Simulation summary

compound, symmetry, system, theory, remark, result
Ni4AuIn, "F-43m, No. 216", -, r2SCAN meta-GGA, -, L* value 83; a* coordinate in CIELAB color space -1; CIE b* 9; CIELAB chroma C* 10
RbMnSn2Br8, "P-1, No. 2", -, r2SCAN+U+rVV10, -, modulus of the manganese nuclear quadrupole coupling e²Qq/h 27.0 MHz; highest Mn NQR frequency 7.93 MHz; EFG Vzz (Sn) -5.39 ×10²¹ V/m²; tin electric field gradient (EFG) asymmetry parameter 0.53
NaAgAs2O6, "C2/c, No. 15", -, r2SCAN meta-GGA, -, average Bader volume of Na 7.8 Å^3; average Bader volume of Ag 19.6 Å^3; average Bader volume of As 8.2 Å^3; average Bader volume of O 15.5 Å^3
LaTiTaO6, "P-31c, No. 163", +0.5% (0001) biaxial strain, DFT (PBEsol), -, "calculated direct gap Eg,dir 3.554 eV"
Sc2GaAl, "Pmma, No. 51", -, r2SCAN meta-GGA, -, resistivity–mean free path product along the worst axis 21.3 ×10⁻¹⁶ Ω m²
NaAgIrF6, "P-31c, No. 163", -, r2SCAN meta-GGA, -, silver 4d occupation number per atom 9.9; occupied Ag 4d band center relative to the valence band maximum -1.45 eV; iridium 5d occupation number per atom 6.5; occupied Ir 5d band center relative to the valence band maximum -3.43 eV; fluorine 2p occupation number per atom 5.6; occupied F 2p band center relative to the valence band maximum -4.96 eV
Ti4CN3, Pm-3m, -, r2SCAN meta-GGA, -, temperature coefficient of resistivity at 300 K 0.45 % per K; electrical resistivity at 77 K 1.2 μΩ cm; 8 nm wire resistivity at 300 K along the best of three axes 23 μΩ cm; electronic mean free path λ at T = 300 K weighted by contribution to the current 4.7 nm; Drude lifetime τD at T = 300 K 6.6 fs; electronic thermal conductivity κe at 300 K estimated using the Wiedemann-Franz law 43 W/(m K)
Pd8AgBi2, C2/m, -, r2SCAN meta-GGA, -, real part of the relative permittivity at 633 nm -7.3; imaginary part of the dielectric constant at a wavelength of 633 nm 21
KPbBiSe3, "P21/m, No. 11", -, r2SCAN+rVV10, -, average Bader volume of K 21.1 Å^3; average Bader volume of Pb 27.1 Å^3; average Bader volume of Bi 24.0 Å^3; average Bader volume of Se 35.5 Å^3
Ba2HfF8, "Pnma, No. 62", -, r2SCAN+SOC, -, valence-band spin splitting Δv 0.00 meV; valence-band spin-splitting coefficient α 0.00 eV Å; spin-splitting energy ΔE (CB) 0.00 meV; conduction-band spin-splitting constant α 0.00 eV Å
MgIn2, "Immm, No. 71", -, r2SCAN meta-GGA, -, K0 46 GPa
Mg5(BO3)3F, "Pnma, No. 62", -, r2SCAN meta-GGA, -, αe 2.07; binding energy of the electron polaron 181 meV; electron-polaron mass m_pol 0.71 m0; average energy of the polar longitudinal-optic modes 85 meV
MgAg5, F-43m, -, r2SCAN meta-GGA, -, softest optical mode frequency at q = 0 (negative if unstable) -40.22 cm-1
La2(CN2)NCl, "Cmmm, No. 65", conduction-band electrons, HSE06+SOC, -, highest power factor normalised by the relaxation time at 300 K 6.1 ×10¹⁰ W/(m K² s); highest power factor normalised by the relaxation time at 600 K 16 ×10¹⁰ W/(m K² s); highest power factor normalised by the relaxation time at 900 K 23 ×10¹⁰ W/(m K² s)
GaN, -, manganese-gallium pair (Mn_Ga–Ga_i), r2SCAN meta-GGA, Mn_Ga–Ga_i(+1) has rearranged away from the named sites, "binding energy (Mn_Ga^- + Ga_i^2+ → (Mn_Ga-Ga_i)^+, energy released on pairing) 3.25 eV"
CrTaO4, "P21/c, No. 14", -, r2SCAN+U, -, average Bader volume of Cr 7.9 Å^3; average Bader volume of Ta 8.9 Å^3; average Bader volume of O 12.2 Å^3
Ba4Mn2PtO10, "Cmce, No. 64", -, r2SCAN+U, -, "unsigned on-site spin magnetic moment (Mn, w/ SOC) 2.47 Bohr magnetons"
Fe3PtB2, "Fmm2, No. 42", constrained to the Fe3NiB2 lattice, SevenNet-l3i5 (machine-learned potential), without LO-TO splitting, top zone-centre optical mode 499 cm-1
La2FeSnO6, "R-3, No. 148", "yttrium substitutional on lanthanum (Y_La), substitution level 1/6", r2SCAN+rVV10, not the ground state, net μ_spin per cell 12 Bohr magnetons; max. atomic spin moment ms 3.566 Bohr magnetons
K2Pd3Se4, "Fddd, No. 70", at a temperature of 300 K, r2SCAN+rVV10, -, "median velocity of phonons carrying heat along the best-conducting direction 1.2 km s⁻¹; median phonon lifetime (heat-carrying modes, κ_max direction) 6.6 ps"
AgBiF4, P4/mmm, holes, HSE06+SOC, "The holes are so heavy that they may hop rather than move in bands, which the calculation assumes", S at carrier concentration 1e+18 cm⁻³ and T = 600 K 874 μV K⁻¹; S at carrier concentration 1e+19 cm⁻³ and T = 600 K 676 μV K⁻¹; S at carrier concentration 1e+20 cm⁻³ and T = 600 K 478 μV K⁻¹; S at carrier concentration 1e+21 cm⁻³ and T = 600 K 280 μV K⁻¹
Pnma CoB (001) grown on P42/mnm TiO2 (110), -, -, r2SCAN+rVV10, -, shortest interatomic distance across the interface 1.39 Å; interface dipole potential -0.265 eV
Ti2TaMn3, "P4/mmm, No. 123", -, r2SCAN meta-GGA, -, elastic tensor component C11 307 GPa; elastic tensor component C12 54.4 GPa; elastic tensor component C13 64.9 GPa; elastic tensor component C33 261 GPa; elastic tensor component C44 68.1 GPa; elastic tensor component C66 66.6 GPa
amorphous Si45Ba30B18La7 oxide, -, -, r2SCAN+rVV10, a learned potential made the glass, harmonic specific heat at 100 K 0.221 kJ/(kg K); harmonic specific heat at 150 K 0.305 kJ/(kg K); harmonic specific heat at 200 K 0.371 kJ/(kg K); harmonic specific heat at 250 K 0.425 kJ/(kg K); harmonic specific heat at 300 K 0.469 kJ/(kg K); harmonic specific heat at 400 K 0.536 kJ/(kg K)
Mn2CrSe6, C2/m, -, r2SCAN+rVV10, -, manganese 3d occupation number per atom 5.3; occupied Mn 3d band center relative to the Fermi level -3.42 eV; chromium 3d occupation number per atom 4.8; occupied Cr 3d band center relative to the Fermi level -2.07 eV; selenium 4p occupation number per atom 4.5; occupied Se 4p band center relative to the Fermi level -2.92 eV
wurtzite AlAs, -, "missing aluminum atom (v_Al), at the chemical potential limit most favorable to the defect", r2SCAN with HSE06 band edges, further charges may be stable, formation energy at the VBM for charge state -3 6.37 eV
I4/mmm CaO2 (001) grown on Pbam Ca2SnO4 (101), -, -, r2SCAN+rVV10, -, work of separation 0.812 J/m^2; shortest interatomic distance across the interface 2.29 Å; interface dipole potential 0.371 eV
Heusler ScNi2Sn, -, -, r2SCAN meta-GGA, -, electron–phonon coupling constant λ 0.49; Σλ_ν/λ for the three lowest phonon branches (ν = 1–3) 56 %; critical temperature for superconductivity 0.85 K; anisotropic Tc 1.0 K; Tc^McMillan 0.94 K; Allen–Dynes Tc 0.96 K
C12H10CuN4O11, "P-1, No. 2", -, r2SCAN+rVV10, -, EFG Vzz (Cu) -11.1 ×10²¹ V/m²; copper electric field gradient (EFG) asymmetry parameter 0.05; modulus of the copper nuclear quadrupole coupling e²Qq/h 59.2 MHz; highest Cu NQR frequency 29.6 MHz
Hf3Pt2NiGe3, "P3m1, No. 156", -, DFT (PBEsol), -, hole conductivity effective mass (directional harmonic mean) 0.537 m0; isotropic shear modulus μ (Hill approximation) 70.08 GPa; polycrystalline Young's modulus (Hill) 183.5 GPa; stiffness matrix element C11 257.7 GPa; stiffness matrix element C12 116.1 GPa
RbBaScSi3O9, "P21/c, No. 14", missing barium atom (v_Ba), r2SCAN with HSE06 band edges, further charges may be stable, "E_ZPL (electron capture, initial charge -1) 4.46 eV; reorganization energy for electron capture by the q = -1 defect 1.37 eV; mean phonon energy of the q → q − 1 electron-capture transition with q = -1 77 meV; Huang–Rhys factor S (lower bound, electron capture, q = -1) 17.8; classical energy barrier to non-radiative electron capture by the defect in charge state -1 1.74 eV; vertical emission energy for radiative electron capture by the -1 state 3.09 eV"
Cu3O3F, "P-1, No. 2", -, r2SCAN shifted to the HSE06 gap, -, "calculated optical absorption onset relative to Eg 0.10 eV; E_onset (direct absorption, α = 10/μm) 1.50 eV; α_dir(589 nm) 41 per μm; maximum theoretical PV efficiency for a 0.5-micrometer-thick absorber (direct absorption only) 29.4 %"